LuBiO₂ (space group No. 166), T = 600 K / r2SCAN / heat-carrier mean free path (median) 6.6 nm / median group velocity of heat-carrying phonons 2.3 km s⁻¹ / median lifetime of heat-carrying phonons 3.1 ps
Hf₂CoRh (space group No. 123) / r2SCAN / interband ε_2 at 3 eV 15 / interband ε_2 at 5 eV 13